* MgMnO₅P (Cc), at 300 kelvin: r²SCAN+U phonon thermal conductivity 4.0 W m-1 K-1, lattice contribution to thermal conductivity in the isotopically pure limit 4.0 W m-1 K-1, lattice thermal conductivity of a polycrystal with 100 nm grains 3.2 W m-1 K-1, lattice heat diffusivity 1.6 mm²/s, volumetric heat capacity at constant volume 2.56 MJ/(m³ K), Cv-weighted anharmonic phonon linewidth as % of frequency 2.6
* Ca₀.₇₄₃Pb₀.₂₅₇Te (Fm3̄m), disordered solid solution: HSE06 calculated bowing parameter b of the energy gap 1.42 eV
* EuSe₃Sr₂ (P3̄m1): r²SCAN+rVV10 bulk resistivity times mean free path along the axis where the product is largest 852 ×10⁻¹⁶ Ω m², spin polarization P of the electric current 100 %
* PbSn₃Te₄ (Pm3̄m): PET-OMAD-S (machine-learned potential) isotropic aggregate VS 1.740 km/s, Debye temperature derived from elastic moduli 182.5 K